Calculated properties

- Pu$_4$Cl$_5$F$_4$ (I4/m, no. 87): r2SCAN E_above_hull 0.0 meV per atom, cohesive energy of the solid 4.83 eV/atom, DOS at E$_F$ 0.80 per eV per atom, bare linear specific-heat coefficient γ$_b$ 24.7 mJ/(mol K²), density 7.99 g/cm3, energy of formation including the spin-orbit interaction -2.969 eV/atom